First-principles data

| compound | space group | case | theory | remark | result |
|---|---|---|---|---|---|
| MgAg₂GeS₄ | #31 | - | DFT-r2SCAN | signs depend on the cell's orientation | r33 (ionic) -0.90 pm/V; r23 (ionic) 0.97 pm/V; r42 (ionic) 0.48 pm/V; r51 (ionic) 0.95 pm/V; r13 (ionic) 0.16 pm/V |
| Hg₃CdBe₃S₇ | #160 | -1% strain applied along the [0001] axis | DFT-r2SCAN | - | electron effective mass m* 0.16 m₀ |
| CuPdLa₂Ge₂ | #187 | (112̄0) facet, 4.3 Å slab | DFT-PBEsol | - | calculated E_gap 0.00 eV |
| Mo₂MgSi₂ | #127 | (110) facet, outermost layer a half layer of Mg, subsurface Mo | DFT-r2SCAN | - | isotropic surface stress f (tensile positive) 1.4 N/m |
| Pb₂CO₃F₂ | #60 | - | DFT-r2SCAN | - | avg. Bader charge (Pb) 1.57 e; avg. Bader charge (C) 2.33 e; avg. Bader charge (O) -1.29 e; avg. Bader charge (F) -0.80 e |
| PtSrSb | #194 | - | r2SCAN+rVV10 | - | position of the reflectivity dip 490 nm; dip reflectivity R_dip 32 % |
| Sr2Br3Cl | C2/m | - | r2SCAN+rVV10 | - | splitting of the top two valence bands 0.06 eV |
| Lu₆Ge₄O₁₇ | #13 | - | DFT-r2SCAN | - | minimum germanium–oxygen bond distance d_min 1.74 Å; minimum lutetium–oxygen bond distance d_min 2.16 Å |